{"compound": "Ca₂VAsO₇", "space_group": "Cm", "method": "PET-MAD-S 1.6 (machine-learned potential)", "volume of the unit cell (22 atoms) [Å³]": 320.3}
{"compound": "Se", "space_group": "P21/c", "method": "DFT (LDA)", "volume of the unit cell (32 atoms) [Å³]": 872.5}
{"compound": "BaCu₂O₂", "space_group": "I4₁/amd", "method": "SevenNet-l3i5 (machine-learned potential)", "volume of the unit cell (20 atoms) [Å³]": 340.5}
{"compound": "Ca2Pd2Al", "space_group": "C2/c", "method": "DFT (LDA)", "volume of the unit cell [Å³]": 406.4, "number of formula units Z": 4}
{"compound": "SrPdCu2Ga", "space_group": "Imm2", "method": "DFT (r2SCAN)", "volume of the unit cell [Å³]": 187.0, "number of formula units Z": 2}
{"compound": "BaPr₂Sc₂O₇", "space_group": "P4₂/mnm", "method": "DFT (r2SCAN)", "volume of the unit cell [Å³]": 693.1, "number of formula units Z": 4}
{"compound": "AgZn₂InS₄", "space_group": "I4̄2m", "method": "DFT (r2SCAN)", "volume of the unit cell (16 atoms) [Å³]": 350.9, "volume per atom [Å³]": 21.93}
{"compound": "BiSb₃Se₂Te₄", "space_group": "R3m", "method": "rev-vdW-DF2", "volume of the unit cell (hexagonal axes, Z = 3) [Å³]": 937.0}
{"compound": "V₂Re₂C", "space_group": "P3̄m1", "method": "DFT (r2SCAN)", "volume of the unit cell [Å³]": 61.15, "number of atoms in the cell": 5}
{"compound": "ScTe₅", "space_group": "Cm", "method": "r²SCAN+rVV10", "volume of the unit cell (Z = 2) [Å³]": 363.4}
{"compound": "ordered Mg₀.₂₅Cd₀.₂₅Zn₀.₅O", "space_group": "Ima2", "method": "SevenNet-0 (machine-learned potential)", "volume of the unit cell (32 atoms) [Å³]": 450.2, "volume per atom [Å³]": 14.07}
{"compound": "Na2MgCl4", "space_group": "Cmmm", "method": "r²SCAN+D3(BJ)", "volume of the unit cell (14 atoms) [Å³]": 325.9}
{"compound": "Y3NiZn2Al3", "space_group": "P-62m", "method": "DFT (PBEsol)", "volume of the unit cell (Z = 1) [Å³]": 171.0}
{"compound": "AgScPbO4", "space_group": "I-4", "method": "MS1", "volume of the unit cell (Z = 2) [Å³]": 268.2}
{"compound": "Na₂PdC₂", "space_group": "P3̄m1", "method": "DFT (PBEsol)", "volume of the unit cell [Å³]": 89.72, "number of formula units Z": 1}
{"compound": "CdMn₂SSe₂", "space_group": "Imm2", "method": "DFT (r2SCAN)", "remark": "not the ground state", "volume of the unit cell (12 atoms) [Å³]": 306.9}
{"compound": "TaW₂N₃", "space_group": "P6̄m2", "method": "CHGNet 0.3.0 (machine-learned potential)", "volume of the unit cell [Å³]": 126.6, "number of atoms in the cell": 12}
{"compound": "Mo₄S₃Se₂Te₃", "space_group": "P3m1", "method": "rev-vdW-DF2", "volume of the unit cell [Å³]": 253.5, "number of formula units Z": 1}
{"compound": "Ca₂Cu₂I", "space_group": "P6̄m2", "method": "DFT (r2SCAN)", "volume of the unit cell [Å³]": 128.9, "number of atoms in the cell": 5}
{"compound": "B2 LuZn", "space_group": "Pm3̄m", "method": "optB88-vdW", "volume of the unit cell [Å³]": 40.98, "number of formula units Z": 1, "volume per atom [Å³]": 20.49}
{"compound": "ThMg₃₄B₇₀", "space_group": "P6/m", "method": "DFT (r2SCAN)", "volume of the unit cell [Å³]": 1020, "number of atoms in the cell": 105}
{"compound": "FrMgSb", "space_group": "P4/nmm", "method": "DFT (r2SCAN)", "volume of the unit cell [Å³]": 227.8, "number of atoms in the cell": 6}
{"compound": "bcc Tl", "method": "DFT (PBE)", "volume of the unit cell [Å³]": 62.76, "number of atoms in the cell": 2}
{"compound": "Cd3PBi", "space_group": "Pmm2", "method": "PET-OMAD-S (machine-learned potential)", "volume of the unit cell (Z = 1) [Å³]": 135.3}